DFT results

compound  space group  case  functional  remark  result  measured
Ge1 La2  I4/mmm, No. 139  -  DFT (r2SCAN)  -  largest atomic moment 0.13 μB; magnetisation 0.06 T; size of the spin polarisation at Fermi level 8 %  -
B1 AlN  -  Si replacing N (Si_N), at the defect's most favorable μ limit  r2SCAN with HSE06 band edges  further charges may be stable  formation energy with Fermi level at valence band top (charge +3) 4.40 eV; formation energy with Fermi level at valence band top (charge +2) 5.74 eV; formation energy with Fermi level at valence band top (charge +1) 7.40 eV; formation energy with Fermi level at valence band top (charge 0) 9.46 eV; formation energy with Fermi level at valence band top (charge -1) 11.93 eV  -
Rb6H4IBr  C2/m  -  DFT-PBEsol  -  lowest optical phonon at the zone centre (negative if imaginary) 32.32 cm⁻¹; mean electronic relative permittivity 2.905; long-wavelength refractive index (mean over directions) 1.704  -
Ga1 Mn2 Y6  Immm, No. 71  -  DFT (r2SCAN)  -  mean Bader charge (Y) 1.02 e; mean Bader charge (Mn) -1.88 e; mean Bader charge (Ga) -2.37 e  -
Sc2Mo3Ge4  Pnma  (001) surface, ending in half a plane of Mo over 2 Ge, Ge, Mo2Ge, 2 Sc, 2 Sc, Mo2Ge, Ge, 2 Ge, 2 Mo and 2 Ge  DFT (r2SCAN)  -  work function 4.3 eV  -
Mg3Hg2Se5  I-4m2  -  a photodiode's simulation (drift-diffusion, with HSE06's gap and carriers and r2SCAN+rVV10's spectrum)  -  bandwidth-efficiency product 0.00 GHz; quantum efficiency at 940 nm 0.00 %  -
C₈H₁₆N₄O₂  P2₁/c, No. 14  -  r2SCAN+rVV10  -  field gradient Vzz (O) -18.7 ×10²¹ V/m²; field gradient's asymmetry (O) 0.88; quadrupole coupling size (O) 11.5 MHz; highest NQR line (O) 3.11 MHz  -
Sc4 Sr1 Zn5  P4/mmm, No. 123  -  DFT (r2SCAN)  metallic, and in good metals electrons carry most of the heat  bulk over shear modulus 1.60; longitudinal sound speed 4.99 km/s; transverse sound speed 2.91 km/s; mean sound speed 3.23 km/s; Debye temperature 354 K; minimum lattice thermal conductivity 0.81 W/(m K)  -
FeF3  Fd-3m  at 600 K  r2SCAN+U  -  cubic forces at classical thermal displacements percent of harmonic 27; four phonon percent of heat carrying phonons scattering 19; tunnelling percent of conductivity 27  -
Li1 S2 Y1  I4₁/amd, No. 141  -  DFT-PBEsol  -  volume 20 Å³ per atom  -
Y3AsSe2  P-3m1  -  DFT (r2SCAN)  -  plasma frequency 5.39 eV; rms Fermi velocity 8.20 ×10⁵ m/s; resistivity times mean free path 14.4 ×10⁻¹⁶ Ω m²; lowest plasma frequency 5.32 eV; highest plasma frequency 5.42 eV; resistivity times mean free path along best axis 14.2 ×10⁻¹⁶ Ω m²  -
Cd1 Ge1 In2 O6  R3̄, No. 148  -  DFT (r2SCAN)  -  lowest optical phonon at the zone centre (negative if imaginary) 95.12 cm⁻¹; mean lattice thermal conductivity at 300 K 6.359 W/(m K); lattice thermal conductivity across the c axis at 300 K 6.476 W/(m K); mean lattice thermal conductivity at 300 K with a single isotope of each element 6.393 W/(m K)  -
C1 O3 Tl2  C2/m, No. 12  (001) surface, slab thickness = 6.4 Å  r2SCAN+rVV10  -  surface ionization energy 5.6 eV  -
melt-quenched amorphous Si₀.₃₈Ba₀.₃₅B₀.₂₇O₁.₁₂₁N₀.₂₆₃  -  -  r2SCAN+rVV10  a learned potential made the glass  harmonic heat capacity (500 K) 0.577 J/(g K); harmonic heat capacity (600 K) 0.609 J/(g K)  -
Cu1 F6 Fe1 Tl1  C2, No. 5  -  r2SCAN+U  -  energy above hull 35 meV/atom; density 4.91 g/cm³; formation energy with spin-orbit coupling -2.202 eV/atom  -
4H-ZnS  P63mc  -1.2% uniaxial strain along [11-20]  DFT (r2SCAN)  -  lowest optical phonon at the zone centre (negative if imaginary) 56.41 cm⁻¹; mean lattice thermal conductivity at 300 K 31.21 W/(m K); lattice thermal conductivity across the c axis at 300 K 31.82 W/(m K); lattice thermal conductivity along the c axis at 300 K 29.98 W/(m K); mean lattice thermal conductivity at 300 K with a single isotope of each element 34.20 W/(m K)  unstrained ZnS (F-43m): thermal conductivity 27 W/(m K) (m-ZnS grade); unstrained ZnS (cubic, F-43m): thermal conductivity 26.6 W/(m K) (single crystal, 298 K); unstrained ZnS (wurtzite, P63mc): thermal conductivity 27 W/(m K) (in the basal plane)
Al2 C1 Fe2 La2  C2/m, No. 12  -  hybrid DFT (HSE06)  -  energy of formation 0.1 eV per atom  -
B2 Ga1 O6 Sc1  R3̄, No. 148  -  DFT (r2SCAN)  -  electron Frohlich coupling 4.28; electron polaron binding 361 meV; hole Frohlich coupling 4.40; hole polaron binding 373 meV; mean longitudinal polar phonon 80 meV  -
O1 Rh1 Sb1 Y1  P4/nmm, No. 129  121Sb Mössbauer parameters  DFT (r2SCAN)  -  isomer shift against InSb (Sb) 1.15 mm/s; quadrupole coupling (Sb) 4.12 mm/s; field gradient Vzz (Sb) -9.40 ×10²¹ V/m²; field gradient's asymmetry (Sb) 0.00  -
ε-TaN  P6̄2m, No. 189  dilute Ba replacing Ta (Ba_Ta)  DFT (r2SCAN)  -  heat of solution at saturation 5.38 eV; change of volume 10.2 Å³ per solute atom  -
Fe1 Ir1 Nb1 Zn1  F4̄3m, No. 216  -  DFT (r2SCAN)  -  Curie Weiss temperature -877 K  -
alpha-SnO  P4/nmm  In on Sn's site next to In on Sn's site  hybrid DFT (HSE06)  -  transition level above valence band (0/-1) 0.33 eV; transition level below conduction band (0/-1) 0.28 eV; transition level above valence band (-1/-2) 0.47 eV; transition level below conduction band (-1/-2) 0.15 eV  -
CaAu2GaAl  P4/nmm  -  DFT (r2SCAN)  -  electrons per atom (filled shells, Al 3p) 2.5; band centre from the Fermi level (filled shells, Al 3p) -3.32 eV  -
Bi3 Fe2  R3̄c, No. 167  -  DFT (r2SCAN)  -  plasma frequency 2.72 eV; rms Fermi velocity 3.51 ×10⁵ m/s; resistivity times mean free path 25.3 ×10⁻¹⁶ Ω m²; lowest plasma frequency 2.63 eV; highest plasma frequency 2.89 eV; resistivity times mean free path along best axis 22.2 ×10⁻¹⁶ Ω m²  -